Q: What does r2SCAN+rVV10 give for CsNaHgTe₂ [I-4m2]?
A: The volume of the conventional unit cell is 352.6 Å³, the number of atoms in the cell is 10 and the volume per atom is 35.26 Å³.

Task: estimate the r2SCAN+D3(BJ) result for AuF₃ [C2/m].
Answer: cell volume V 242.8 Å³, number of formula units Z 4 and volume per atom 15.17 Å³

Task: estimate the PBEsol result for GaVO4 [Cmmm].
Answer: unit-cell volume (12 atoms) 117.9 Å³

Task: estimate the PBEsol result for Ba₂As₂O₇ [C2/m].
Answer: volume of the unit cell 401.7 Å³, number of formula units Z 2 and volume per atom 18.26 Å³

Task: estimate the PBEsol result for YGa2 [P6/mmm].
Answer: volume of the conventional unit cell (3 atoms) 60.68 Å³

Task: estimate the r2SCAN result for MoIrSi [Pnma].
Answer: cell volume (Z = 4) 170.0 Å³ and volume per atom 14.17 Å³

Task: estimate the r2SCAN+rVV10 result for (SF₃)(BF₄) [P2₁3].
Answer: unit cell volume (36 atoms) 477.7 Å³ and volume per atom 13.27 Å³

Q: What does r2SCAN give for Ti₃Cr₃SiP₂ [P-62m]?
A: The volume of the unit cell is 123.1 Å³, the number of atoms in the cell is 9 and the volume per atom is 13.68 Å³.

Q: What does r2SCAN give for ScTl [P4/mmm]?
A: The unit cell volume (2 atoms) is 45.86 Å³.

Q: What does PET-MAD-S 1.6 (machine-learned potential) give for Fr₄Mg₂Se₃O [Cm]?
A: The cell volume V (Z = 2) is 733.4 Å³.

Q: What does MACE-MPA-0 (machine-learned potential) give for FeNbO₄ [F222]?
A: The volume of the conventional unit cell (24 atoms) is 310.9 Å³.

Task: estimate the PBEsol result for cubic Sr₂MgWO₆.
Answer: unit cell volume (Z = 4) 492.2 Å³